Computed values

Crystal  Symmetry  Case  Method  Remark  net magnetization [Bohr magnetons per atom]
SbTeSe  C2/m  -  vdW-DF3-opt2  -  0.00
orthorhombic CoScSi  Pnma  -  r²SCAN  -  0.00
cubic NiPbRb2Cl6  Fm-3m  -  r²SCAN+U+rVV10  -  0.00
C4H14N2O10S2V  P-1  -  r²SCAN+U+rVV10  -  0.03
monoclinic CaAgC2O6  C2/c  -  r²SCAN  -  0.00
trigonal AlGeSe3  P-31m  -  r²SCAN  -  0.00
rutile iridium dioxide  -  -  r²SCAN+rVV10  -  0.00
orthorhombic Bi3Co4La2As  Amm2  -  r²SCAN  -  0.59
orthorhombic MnMg2Se3  Imm2  under an applied pressure of 4 GPa  LDA  -  0.83
tetragonal ordered NdIn0.5Al0.5  P4/mmm  -  HSE06  doubtful: the cell isn't fully relaxed  1.55
orthorhombic InMn2P2  Cmmm  -  BEEF-vdW  not the ground state  0.77
hexagonal Fe6HfGe6  P6/mmm  biaxially strained by -2.4% in the (10-10) plane  PBEsol  -  0.52
Sc5Te3  P63/mcm  -  r²SCAN  -  0.00
orthorhombic Ga4RuCo3  Pmmm  -  r²SCAN  -  0.00
MnSeTe  -  free-standing 2D crystal, parallel-stacked bilayer, Se on top of Se  rVV10  -  0.99
Na4Pt3RhO8  C2/m  -  r²SCAN  -  0.00